Simulation summary

PBEsol run on MnAu (#221) finished: total spin moment per formula unit = 0.00 μB